Computed values

Compound	Space group	Theory	Result
Na<sub>2</sub>FrSbS<sub>4</sub>	I-42m, no. 121	r²SCAN+rVV10	conventional cell volume 480.6 Å³; number of atoms in the cell 16
SiGe	Pmna, no. 53	MACE-MPA-0 (machine-learned potential)	conventional cell volume 173.9 Å³; number of formula units Z 4